Calculated properties

As measured, Fe3P (I-4) has a Curie-Weiss temperature of 781 K.
Q: What does PBE force theorem give for triiron phosphide (I-4, no. 82) (transition: Curie)?
A: The Curie-Weiss temperature ΘCW from force-theorem exchange parameters is 1299 K, the magnon bandwidth W (force theorem) is 526 meV and the spin-wave stiffness D from the magnetic force theorem is 270 meV Å².

Task: estimate the PBE force theorem result for Fe7Al (Im-3m, no. 229) (transition: Curie).
Answer: Curie-Weiss temperature ΘCW from force-theorem exchange parameters 1818 K, magnon bandwidth W (force theorem) 748 meV and spin-wave stiffness D from the magnetic force theorem 373 meV Å²